First-principles data

[r2SCAN] hexagonal Mn₅Si₃ (space group P6₃/mcm): total spin moment per formula unit = 14.0 μB
[PBEsol] TiCoIrAg (space group P4₂22) (remark: another spin order may be lower): magnetic moment = 0.79 μB/formula unit
[r2SCAN] ScAuSi (space group P6̄m2): magnetic moment per formula unit = 0.00 μB
[r2SCAN+U] CaEu3V4O12 (space group Pm): net moment = 6.50 μB/formula unit
[r2SCAN] Ca16NiSi7O32 (space group P1) (remark: the magnetic order is undecided): magnetic moment = 4.00 μB per formula unit
[HSE06] Mn₃Pb (space group Fm3̄m) (remark: not the ground state): total spin moment = 13.00 μB per formula unit
[PBEsol] grattarolaite (Fe₃PO₇) (space group R3m) (remark: other calculations of this phase find no net moment): net magnetic moment = 14.97 μB per formula unit
[r2SCAN] Sc₂FeRh₉ (space group P4/mmm): total magnetic moment = 4.28 μB per formula unit